Calculated properties

Q: What does WC give for O₉Pb₃Ti₂Zr (Cmmm, orthorhombic) (at 6 GPa)?
A: The m_h* (harmonic average over directions) is 0.430 m_0.

Q: What does r²SCAN+U give for nickel metavanadate (NiV₂O₆) (C2/c, monoclinic) (at 300 K)?
A: The cubic anharmonic force as a percentage of the harmonic force at classical thermal displacements is 16, the percent 4-phonon contribution to τ⁻¹ of heat-carrying phonons is 25 and the percentage contribution of tunneling to thermal conductivity is 15.

Q: What does r2SCAN meta-GGA give for Ba₄La₂O₁₂RuSb (C2/m, monoclinic)?
A: The electron effective mass m* is 2.90 m_0.

Task: estimate the r2SCAN meta-GGA result for AlHf₂In (P4/mmm, tetragonal).
Answer: Fermi-level DOS including spin-orbit effects 0.69 per eV per atom

Task: estimate the r²SCAN+U result for Cs₄KO₁₂Pu₃ (I4/m, tetragonal).
Answer: cesium 5p occupation number per atom 5.9, Cs 5p-band center vs. VBM (occupied states) -6.65 eV, potassium 3p occupation number per atom 6.0, K 3p-band center vs. VBM (occupied states) -12.46 eV, plutonium 6d occupation number per atom 1.6 and Pu 6d-band center vs. VBM (occupied states) -3.59 eV

Task: estimate the r2SCAN meta-GGA result for the (011̄2) surface plane of As₄Ge₃Nb₆Ni₁₆ (R3̄m, rhombohedral) (no spin).
Answer: E_vac − E_F 4.9 eV

Task: estimate the r²SCAN+rVV10 shifted to the HSE06 gap result for Br₈Li₂NpPb (P1̄, triclinic).
Answer: RI at 589 nm (vibration direction 36° from b) 1.97, 589 nm refractive index for polarization 20° off the c-axis 2.07 and refractive index at 589 nm in a direction 38° from the a axis 2.09

Q: What does r²SCAN with HSE06 band edges give for a vacant oxygen site (VO) in barium molybdate (BaMoO₄) (P2₁/m, monoclinic) (site 2e at 0.8 0.25 0.79) (remark: further charges may be stable)?
A: The unpaired-spin count for q = +2 is 0.00, the unpaired-spin count for q = +1 is 1 and the unpaired-spin count for q = 0 is 0.00.